First-principles data

According to r2SCAN, Rb3AgPd2F9 (space group P-3m1) has a Fermi-level DOS projected onto Ag 4d orbitals (per eV per Ag atom) of 0.92, a Fermi-level DOS projected onto Pd 4d orbitals (per eV per Pd atom) of 0.50 and a Fermi-level DOS projected onto F 2p orbitals (per eV per F atom) of 0.13.

According to r2SCAN, ScTi₅Ir₆ (space group Immm, #71) has a Fermi-level DOS projected onto Sc 3d orbitals (per eV per Sc atom) of 0.90, a Fermi-level DOS projected onto Ti 3d orbitals (per eV per Ti atom) of 1.20 and a Fermi-level DOS projected onto Ir 5d orbitals (per eV per Ir atom) of 0.32.

At the r2SCAN level, TiNbFe2 (space group P4/mmm) shows a Fermi-level DOS projected onto Ti 3d orbitals (per eV per Ti atom) of 0.39, a Fermi-level DOS projected onto Nb 4d orbitals (per eV per Nb atom) of 0.66 and a Fermi-level DOS projected onto Fe 3d orbitals (per eV per Fe atom) of 0.88.

According to r2SCAN, Zr₂NbSi₂ (space group P4/mbm, #127) has a Fermi-level DOS projected onto Zr 4d orbitals (per eV per Zr atom) of 0.41, a Fermi-level DOS projected onto Nb 4d orbitals (per eV per Nb atom) of 0.65 and a Fermi-level DOS projected onto Si 3p orbitals (per eV per Si atom) of 0.068.

At the r2SCAN level, Hf2ZnGa (space group P4/mmm) shows a Fermi-level DOS projected onto Hf 5d orbitals (per eV per Hf atom) of 1.02, a Fermi-level DOS projected onto Zn 3d orbitals (per eV per Zn atom) of 0.013, a Fermi-level DOS projected onto Ga 4s orbitals (per eV per Ga atom) of 0.013 and a Fermi-level DOS projected onto Ga 4p orbitals (per eV per Ga atom) of 0.24.

According to r2SCAN, Ho₂Zn₁₇ (space group P6₃/mmc, #194) has a Fermi-level DOS projected onto Ho 5d orbitals (per eV per Ho atom) of 0.75 and a Fermi-level DOS projected onto Zn 3d orbitals (per eV per Zn atom) of 0.006.

At the r2SCAN level, Ce₂Zn₅Pb (space group Cmcm, #63) shows a Fermi-level DOS projected onto Ce 5d orbitals (per eV per Ce atom) of 0.71, a Fermi-level DOS projected onto Ce 4f orbitals (per eV per Ce atom) of 0.85, a Fermi-level DOS projected onto Zn 3d orbitals (per eV per Zn atom) of 0.007, a Fermi-level DOS projected onto Pb 6s orbitals (per eV per Pb atom) of 0.007 and a Fermi-level DOS projected onto Pb 6p orbitals (per eV per Pb atom) of 0.18.

According to r2SCAN, VRh₆Zn (space group P4/mmm, #123) has a Fermi-level DOS projected onto V 3d orbitals (per eV per V atom) of 1.14, a Fermi-level DOS projected onto Rh 4d orbitals (per eV per Rh atom) of 1.02 and a Fermi-level DOS projected onto Zn 3d orbitals (per eV per Zn atom) of 0.040.